Calculated properties

Pu(OH)2Br (space group P21/m) / r2SCAN+U / average volume per atom: 13.5 Å³ per atom